Computed values

Crystal  Symmetry  Method  ⟨μ_spin(Cu)⟩ including induced moments [μ_B]
SrAcCuO₄  Cmcm  r2SCAN  1.18